DFT results

compound, symmetry, functional, result
HfZr2Co, Cmc21, PBEsol, unit cell volume (16 atoms) 301.7 Å³
GaAlP2, R3m, GFN1-xTB (tight binding), volume of the unit cell (hexagonal axes) 262.9 Å³; number of formula units Z 3; volume per atom 21.91 Å³
PdNiSi, P-62m, PBE, unit-cell volume (Z = 3) 115.6 Å³; volume per atom 12.85 Å³
LaYBi2, P4/mmm, LDA, volume of the conventional unit cell 128.1 Å³; number of atoms in the cell 4
Cr3AlB4, Pmmm, r²SCAN, cell volume 69.84 Å³; number of atoms in the cell 8
CaGe2O5, P-1, r²SCAN, volume of the unit cell 181.8 Å³; number of formula units Z 2
MoSi2-type Au2Al, -, r²SCAN, unit cell volume (6 atoms) 98.27 Å³; volume per atom 16.38 Å³
Mg6GeZnSe8, C2/m, PBE, volume of the conventional unit cell 671.8 Å³; number of atoms in the cell 32
Rb2NaAs, P63/mmc, MACE-MPA-0 (machine-learned potential), cell volume V 298.4 Å³; number of atoms in the cell 8
rock-salt BaSe, -, r2SCAN+rVV10, unit cell volume (Z = 4) 288.6 Å³
antiperovskite Ti3InN, -, PBEsol, unit cell volume (5 atoms) 71.50 Å³
AgAuI4, C2/m, PET-MAD-S 1.6+D3(BJ) (machine-learned potential), volume of the unit cell 458.7 Å³; number of atoms in the cell 12; volume per atom 38.23 Å³